Calculated properties

Q: What does rev-vdW-DF2 give for WSnSe4 in P3m1?
A: The unit-cell volume (Z = 1) is 141.6 Å³.

Q: What does vdW-DF2 give for arsenic triselenide in P-3m1, #164?
A: The unit-cell volume (5 atoms) is 135.2 Å³.

Task: estimate the PBEsol result for RbNaPb2As2 in Cm, #8.
Answer: unit-cell volume 375.2 Å³ and number of formula units Z 2

Q: What does SCAN+rVV10 give for Ba2TiTaO6 in P4/mmm?
A: The unit-cell volume (Z = 1) is 131.9 Å³ and the volume per atom is 13.19 Å³.

Q: What does PET-OMat-S+D3(BJ) (machine-learned potential) give for C10H12N2O8S2 in P-1, #2?
A: The unit-cell volume is 351.2 Å³ and the number of atoms in the cell is 34.

Task: estimate the r2SCAN+rVV10 result for FeHf2Te2 in R3m, #160.
Answer: unit-cell volume (hexagonal axes) 368.1 Å³ and number of formula units Z 3

Q: What does HISS give for Ti2TaNbCu2Al10 in I4/mmm, #139?
A: The unit-cell volume is 494.4 Å³ and the number of formula units Z is 2.

Task: estimate the PBEsol result for InAl in R-3m, #166.
Answer: unit-cell volume (hexagonal axes, 6 atoms) 126.0 Å³ and volume per atom 21.00 Å³

Q: What does GFN1-xTB (tight binding) give for B5NP2As2 in R3m, #160?
A: The unit-cell volume (hexagonal axes) is 338.0 Å³ and the number of formula units Z is 3.

Task: estimate the r2SCAN result for K2Li2SnSe4 in C2/m, #12.
Answer: unit-cell volume (18 atoms) 447.4 Å³ and volume per atom 24.85 Å³

Task: estimate the r2SCAN result for AcNi2B2C in I4/mmm.
Answer: unit-cell volume 147.7 Å³ and number of formula units Z 2

Q: What does LDA give for ZrTaAlC in P6_3mc, #186?
A: The unit-cell volume is 120.7 Å³ and the number of atoms in the cell is 8.